First-principles data

Within r2SCAN meta-GGA, Sc2ZrNiAg2Al3 (space group Amm2) is found to have a ρλ along the worst axis of 26.1 ×10⁻¹⁶ Ω m².